Within r2SCAN, SnLa4AsTe2 (space group P2/m) is found to have a conventional cell volume (8 atoms) of 270.0 Å³ and a volume per atom of 33.75 Å³. HfWO5 (space group Amm2) was studied in PBE, where its conventional cell volume (14 atoms) equals 197.9 Å³. Within r2SCAN+D4, ThTbC (space group R3m) is found to have a conventional cell volume (hexagonal axes) of 215.2 Å³ and a number of atoms in the cell of 9. Within PBEsol, SnCoAg2S4 (space group Fmm2) is found to have a conventional cell volume (32 atoms) of 685.7 Å³.